Calculated properties

Within r2SCAN+rVV10 with HSE06 band edges, the triclinic HfZrO4(101) [baddeleyite (-101)]/AlInN2(110) [wurtzite (10-10)] heterojunction is found to have a valence-band offset (HfZrO4 minus AlInN2) of -1.29 eV and a conduction-band offset (HfZrO4 minus AlInN2) of 1.56 eV. Within HSE06, the (010) surface of Sc3RhGaAl2Sn2 (Amm2) (17.9 Å film) (remark: doubtful: it includes the strain energy of another functional's geometry) is found to have a surface energy per unit area of 1.1 J/m^2.